First-principles data

| Formula | Method | Remark | Result |
|---|---|---|---|
| film of tetragonal BaTiO3(110) on fluorite CaF2(110) | r2SCAN+rVV10 | - | work per unit area to separate the interface into two free surfaces 1.14 J/m2; closest atomic contact across the interface 2.24 Å; interfacial dipole 1.42 eV |
| film of γ′-Cu3Al(100) on cubic YPt3(111) | r2SCAN+rVV10 | - | work per unit area to separate the interface into two free surfaces 3.43 J/m2; closest atomic contact across the interface 2.40 Å; work function of Cu3Al minus that of YPt3 0.562 eV |
| Fm-3m Rh2P(100) on Pm-3m LaMg(100), fit 3 | r2SCAN+rVV10 | - | work per unit area to separate the interface into two free surfaces 4.16 J/m2; closest atomic contact across the interface 2.73 Å; work function of Rh2P minus that of LaMg 2.04 eV |
| Pbcn Mo2C(010) on Fm-3m NiSi2(110) | r2SCAN+rVV10 | - | work per unit area to separate the interface into two free surfaces 3.52 J/m2; closest atomic contact across the interface 1.97 Å; work function of Mo2C minus that of NiSi2 -0.268 eV |
| film of hexagonal Hf5Si3(10-10) on hexagonal GaN(11-20) | r2SCAN+rVV10 | this method failed a lab check: work of separation | work per unit area to separate the interface into two free surfaces 3.11 J/m2 |
| Fm-3m Cu(100) on P42/nmc HfO2(001), fit 4 | r2SCAN+rVV10 | this method failed a lab check: work of separation | work per unit area to separate the interface into two free surfaces 0.967 J/m2 |
| film of rhombohedral MoS2(0001) on tetragonal AlInAs2(112) [zincblende (110)] | r2SCAN+rVV10 | - | work per unit area to separate the interface into two free surfaces 0.25 J/m2; closest atomic contact across the interface 3.31 Å; interfacial dipole 0.13 eV |
| film of monoclinic Ni3Sn4(001) on bcc Na(100) | r2SCAN+rVV10 | - | work per unit area to separate the interface into two free surfaces 0.97 J/m2; closest atomic contact across the interface 2.69 Å; work function of Ni3Sn4 minus that of Na 1.79 eV |
| film of tetragonal AgInS2(110) on tetragonal AlGaAs2(100) [zincblende (110)] | r2SCAN+rVV10 | - | work per unit area to separate the interface into two free surfaces 1.63 J/m2; closest atomic contact across the interface 2.27 Å; interfacial dipole 0.154 eV |
| film of rhombohedral Pd20Te7(01-12) on cubic MgAl2O4(110) | r2SCAN+rVV10 | this method failed a lab check: work of separation | work per unit area to separate the interface into two free surfaces 0.97 J/m2 |
| Fm-3m Ba2MgWO6(111) on P-3m1 HfS2(0001) | r2SCAN+rVV10 | - | work per unit area to separate the interface into two free surfaces 0.538 J/m2; closest atomic contact across the interface 2.67 Å; interfacial dipole -1.54 eV |
| film of cubic PbSe(100) on orthorhombic Ba2ZnSb2(010) | r2SCAN+rVV10 | - | work per unit area to separate the interface into two free surfaces 0.646 J/m2; closest atomic contact across the interface 3.14 Å; interfacial dipole 1.12 eV |